Calculated properties

* Ti2Zn2Cu3CsO10Cl [P-3m1]: DFT-r2SCAN energy above hull 52 meV/atom, cohesive energy 4.70 eV/atom, states at Fermi level 0.14 per eV per atom, unenhanced Sommerfeld coefficient 6.3 mJ/(mol K²), density 4.19 g/cm³
* NiSr2Ba [Pnna]: DFT-r2SCAN energy above hull 79 meV/atom, cohesive energy 2.52 eV/atom, states at Fermi level 0.44 per eV per atom, unenhanced Sommerfeld coefficient 4.12 mJ/(mol K²), density 3.49 g/cm³
* AuTbGe [P6_3mc]: ab initio molecular dynamics (r2SCAN, at a learned potential's melting point) heat of fusion by ab initio dynamics 87.9 kJ/mol, change of volume on melting 6.8 %, volume of the crystal at the calculated melting point, by ab initio dynamics 22.77 Å³ per atom, density of the melt at the calculated melting point, by ab initio dynamics 9.76 g/cm³, mean diffusion coefficient of the melt's atoms at the calculated melting point, by ab initio dynamics 1.9 10⁻⁵ cm²/s, density of states at the Fermi level of the melt at the calculated melting point, by ab initio dynamics 0.49 per eV and atom
* In2Au4AgCa [R-3m]: DFT-r2SCAN energy above hull 79 meV/atom, cohesive energy 3.30 eV/atom, states at Fermi level 0.37 per eV per atom, unenhanced Sommerfeld coefficient 6.96 mJ/(mol K²), density 11.77 g/cm³, formation energy with spin-orbit coupling -0.365 eV/atom
* InK2Te2 [Cmc2_1]: r2SCAN+rVV10 energy above hull 64 meV/atom, cohesive energy 2.82 eV/atom, states at Fermi level 0.11 per eV per atom, unenhanced Sommerfeld coefficient 1.35 mJ/(mol K²), density 4.01 g/cm³, formation energy with spin-orbit coupling -0.918 eV/atom
* PdYP [Pnma]: DFT-r2SCAN energy above hull 8 meV/atom, cohesive energy 5.25 eV/atom, states at Fermi level 0.03 per eV per atom, unenhanced Sommerfeld coefficient 0.18 mJ/(mol K²), density 6.98 g/cm³
* Zn3La2Ge4 [Cmce]: DFT-r2SCAN energy above hull 90 meV/atom, cohesive energy 3.58 eV/atom, states at Fermi level 0.37 per eV per atom, unenhanced Sommerfeld coefficient 7.92 mJ/(mol K²), density 6.92 g/cm³
* Y8GeSb5 [I-4]: r2SCAN+rVV10 energy above hull 42 meV/atom, cohesive energy 4.94 eV/atom, states at Fermi level 0.60 per eV per atom, unenhanced Sommerfeld coefficient 19.7 mJ/(mol K²), density 6.07 g/cm³, formation energy with spin-orbit coupling -1.174 eV/atom
* SnZn2BaGe [I4mm]: DFT-r2SCAN energy above hull 23 meV/atom, cohesive energy 2.86 eV/atom, states at Fermi level 0.18 per eV per atom, unenhanced Sommerfeld coefficient 2.10 mJ/(mol K²), density 6.42 g/cm³, formation energy with spin-orbit coupling -0.434 eV/atom
* Al8Ag3Ca3 [Immm]: DFT-r2SCAN energy above hull 30 meV/atom, cohesive energy 3.40 eV/atom, states at Fermi level 0.26 per eV per atom, unenhanced Sommerfeld coefficient 8.7 mJ/(mol K²), density 3.88 g/cm³
* BeLi2SiTe4 [I-4]: r2SCAN+rVV10 vibrational entropy (50 K) 44.8 J/(mol K), vibrational entropy (100 K) 102.4 J/(mol K), vibrational entropy (200 K) 193.6 J/(mol K), vibrational entropy (298 K) 260.0 J/(mol K), vibrational entropy (600 K) 390.4 J/(mol K), vibrational entropy (1000 K) 490.4 J/(mol K)
* ScFeF6 [R-3]: r2SCAN+U vibrational entropy (50 K) 12.8 J/(mol K), vibrational entropy (100 K) 50.4 J/(mol K), vibrational entropy (200 K) 126.4 J/(mol K), vibrational entropy (298 K) 188.0 J/(mol K), vibrational entropy (600 K) 313.6 J/(mol K), vibrational entropy (1000 K) 412.8 J/(mol K)
* Al3Co2 [P-3m1], double counting: fixed, bands: pbesol, kelvin: 600: PBEsol+DMFT at 600 K with a fixed double counting magnetic ions' share of the states at the poorer edge of the gap by DMFT, taken as 0 if there is no gap or a wide band sets it 0.00 %, electronic heat capacity coefficient by DMFT 13.90 mJ/(mol K²)
* IrReTi2 [P4/mmm]: r2SCAN+DMFT at 600 K with a fixed double counting magnetic ions' share of the states at the poorer edge of the gap by DMFT, taken as 0 if there is no gap or a wide band sets it 0.00 %, electronic heat capacity coefficient by DMFT 2.4 mJ/(mol K²)
* Pb2Ca6N [Fm-3m]: DFT-r2SCAN energy above hull 0.0 meV/atom, cohesive energy 3.39 eV/atom, states at Fermi level 0.002 per eV per atom, unenhanced Sommerfeld coefficient 0.045 mJ/(mol K²), density 4.50 g/cm³, formation energy with spin-orbit coupling -0.849 eV/atom
* PdPtHf4 [P4/mmm], uniaxial strain ε = +1.2% along [001]: PBEsol+DMFT electronic heat capacity coefficient γ 8.106 mJ/(mol K²)
* Pt3RhMg [Cmcm]: DFT-r2SCAN energy above hull 87 meV/atom, cohesive energy 5.25 eV/atom, states at Fermi level 0.73 per eV per atom, unenhanced Sommerfeld coefficient 8.55 mJ/(mol K²), density 15.84 g/cm³, formation energy with spin-orbit coupling -0.399 eV/atom
* Ni2MgY6 [Immm]: DFT-r2SCAN energy above hull 15 meV/atom, cohesive energy 4.16 eV/atom, states at Fermi level 1.07 per eV per atom, unenhanced Sommerfeld coefficient 22.68 mJ/(mol K²), density 4.81 g/cm³
* TiNi2Ge [Fm-3m]: DFT-r2SCAN energy above hull 91 meV/atom, cohesive energy 4.97 eV/atom, states at Fermi level 0.53 per eV per atom, unenhanced Sommerfeld coefficient 5.00 mJ/(mol K²), density 7.98 g/cm³
* Al3TiZr4 [Fmmm]: PBEsol+DMFT electronic heat capacity coefficient γ 28.296 mJ/(mol K²)
* PtBiTe [Pmn2_1]: r2SCAN+rVV10 energy above hull 15 meV/atom, cohesive energy 4.08 eV/atom, states at Fermi level 0.51 per eV per atom, unenhanced Sommerfeld coefficient 3.63 mJ/(mol K²), density 11.3 g/cm³, formation energy with spin-orbit coupling -0.287 eV/atom; vs observed: PtBiTe (maslovite, Pa-3): density 11.81 g/cm³
* GaIr2Zr2 [C2/c]: DFT-r2SCAN energy above hull 89 meV/atom, cohesive energy 6.55 eV/atom, states at Fermi level 0.68 per eV per atom, unenhanced Sommerfeld coefficient 8.00 mJ/(mol K²), density 11.94 g/cm³, formation energy with spin-orbit coupling -0.856 eV/atom
* ZrSiS [P4/nmm]: r2SCAN, quasi-harmonic to first order, at constant pressure, with the electrons' part, if any heat capacity at constant pressure at 300 K by r2SCAN 66.9 J/(mol K)
* SnInZr4C2 [P-6m2]: DFT-r2SCAN energy above hull 0.0 meV/atom, cohesive energy 6.32 eV/atom, states at Fermi level 0.33 per eV per atom, unenhanced Sommerfeld coefficient 6.16 mJ/(mol K²), density 7.08 g/cm³, formation energy with spin-orbit coupling -0.861 eV/atom